r2SCAN+rVV10 with HSE06 band edges run on tetragonal ZnSnSb2(110)/tetragonal AgAlTe2(110) junction (remark: not checked against measurements) finished: valence band step from AgAlTe2 to ZnSnSb2 = 0.91 eV, conduction band step from AgAlTe2 to ZnSnSb2 = -0.69 eV